Computed values

With r2SCAN+rVV10, we obtain for Pu$_3$I$_3$Cl$_5$ (Amm2) an E$_{hull}$ of 85 meV per atom, a cohesive energy of 4.03 eV/atom, a density of states at the Fermi level of 0.90 per eV per atom, an unenhanced Sommerfeld coefficient γ of 23.3 mJ/(mol K²), a crystallographic density D$_x$ of 5.26 g/cm³ and a formation energy with SOC of -1.969 eV/atom. Calculations on Cu$_5$Y$_2$Ba$_4$O$_{14}$ (Cm) with r2SCAN yield an E$_{hull}$ of 66 meV per atom, a cohesive energy of 5.08 eV/atom, a density of states at the Fermi level of 0.33 per eV per atom, an unenhanced Sommerfeld coefficient γ of 19.5 mJ/(mol K²) and a crystallographic density D$_x$ of 6.09 g/cm³. Calculations on ZnInGaSe3S (P1) with r2SCAN+rVV10 yield a molar heat capacity at constant volume at 50 K of 57.4 J/(mol K), a molar heat capacity at constant volume at 100 K of 110.6 J/(mol K), a molar heat capacity at constant volume at 200 K of 151.9 J/(mol K), a molar heat capacity at constant volume at 298 K of 163.1 J/(mol K), a molar heat capacity at constant volume at 600 K of 171.5 J/(mol K) and a molar heat capacity at constant volume at 1000 K of 173.6 J/(mol K). With PBEsol+DMFT, we obtain for TiF (R$\bar{3}$m) a linear specific heat coefficient γ of 1.634 mJ/(mol K²). With r2SCAN, we obtain for InCoAs (Pmn2$_1$) an E$_{hull}$ of 206 meV per atom, a cohesive energy of 3.39 eV/atom, a density of states at the Fermi level of 0.39 per eV per atom, an unenhanced Sommerfeld coefficient γ of 2.73 mJ/(mol K²) and a crystallographic density D$_x$ of 7.25 g/cm³. Calculations on Co$_{0.72}$B$_{0.28}$ metallic glass with r2SCAN (remark: a learned potential made the glass) yield a phonon entropy at 300 K of 2.81 k_B per atom and a zero-point vibrational energy (ZPVE) of 53.5 meV per atom. With PBEsol+DMFT, we obtain for HfMn4Zn (F-43m) a linear specific heat coefficient γ of 28.998 mJ/(mol K²). Calculations on BiPd$_3$Sr$_2$Sb$_4$ (P$\bar{4}$m2) with r2SCAN+rVV10 yield an E$_{hull}$ of 112 meV per atom, a cohesive energy of 3.73 eV/atom, a density of states at the Fermi level of 0.40 per eV per atom, an unenhanced Sommerfeld coefficient γ of 9.4 mJ/(mol K²), a crystallographic density D$_x$ of 7.73 g/cm³ and a formation energy with SOC of -0.615 eV/atom.